* CrCu<sub>8</sub> (space group I4/mmm): r2SCAN cell volume 214.0 Å³, number of formula units Z 2
* ScTaC (space group Pmmn): r2SCAN cell volume 92.58 Å³, number of atoms in the cell 6, volume per atom 15.43 Å³
* MgPt<sub>5</sub>Sn (space group P4/mmm): r2SCAN cell volume 118.9 Å³, number of atoms in the cell 7, volume per atom 16.99 Å³
* Sc<sub>2</sub>Mo<sub>3</sub>O<sub>12</sub> (space group Ia-3d): r2SCAN unit-cell volume (Z = 8) 2263 Å³
* Ti<sub>2</sub>VC<sub>2</sub> (space group Cmcm): r2SCAN volume of the conventional unit cell (20 atoms) 214.8 Å³, volume per atom 10.74 Å³
* TaMo2 (space group Fd-3m): r2SCAN+SOC unit cell volume (Z = 8) 406.4 Å³, volume per atom 16.93 Å³
* KVO<sub>3</sub> (space group Pbcm): r2SCAN+rVV10 conventional cell volume 303.8 Å³, number of formula units Z 4, volume per atom 15.19 Å³
* delafossite AgGaO<sub>2</sub> (space group R-3m): r2SCAN+D3(BJ) volume of the unit cell (hexagonal axes) 142.0 Å³, number of atoms in the cell 12
* Ga<sub>2</sub>AsSb (space group Aem2): PBEsol unit-cell volume (32 atoms) 815.7 Å³
* Zn15InGe15BiSb32 (space group P1): HSEsol volume of the unit cell 1828 Å³, number of formula units Z 1
* NiGe (space group P6<sub>3</sub>/mmc): LDA volume of the conventional unit cell 52.72 Å³, number of atoms in the cell 4, volume per atom 13.18 Å³
* CdSiN<sub>2</sub> (space group Pna2<sub>1</sub>): r2SCAN volume of the unit cell (Z = 4) 189.6 Å³, volume per atom 11.85 Å³
* CaMgTeSe (space group P2<sub>1</sub>/m): r2SCAN+rVV10 volume of the conventional unit cell 206.8 Å³, number of atoms in the cell 8
* PbMg<sub>7</sub>Mo<sub>16</sub>O<sub>32</sub> (space group I-42m): r2SCAN+U volume of the conventional unit cell (Z = 2) 1383 Å³, volume per atom 12.35 Å³
* BaSi<sub>3</sub> (space group P6<sub>3</sub>/mmc): r2SCAN cell volume 187.5 Å³, number of formula units Z 2
* K<sub>2</sub>NbCl<sub>2</sub>Br<sub>4</sub> (space group C2/m): PET-OMAD-S (machine-learned potential) cell volume 525.0 Å³, number of atoms in the cell 18, volume per atom 29.17 Å³
* antiperovskite K<sub>3</sub>OCl: PBE cell volume 142.1 Å³, number of atoms in the cell 5
* Ti<sub>9</sub>Mo<sub>3</sub>Al<sub>4</sub> (space group Pm-3m): r2SCAN conventional cell volume 258.4 Å³, number of atoms in the cell 16, volume per atom 16.15 Å³
* Ag2ZnSnS4 (space group P-42c): PBEsol unit cell volume 356.5 Å³, number of atoms in the cell 16
* Zr<sub>2</sub>SiAs<sub>3</sub> (space group P-4m2): PBEsol volume of the conventional unit cell 108.0 Å³, number of formula units Z 1
* Zr<sub>3</sub>Nb<sub>2</sub>C<sub>4</sub> (space group C2/m): r2SCAN cell volume 246.4 Å³, number of atoms in the cell 18
* Cd2(SO4)S (space group I-42d): r2SCAN unit cell volume 571.5 Å³, number of formula units Z 4
* CuMnO<sub>2</sub> (space group C2/m): r2SCAN+U+rVV10 unit cell volume (Z = 2) 91.52 Å³
* marcasite FeS<sub>2</sub> (space group Pnnm): LDA unit cell volume 77.22 Å³, number of formula units Z 2, volume per atom 12.87 Å³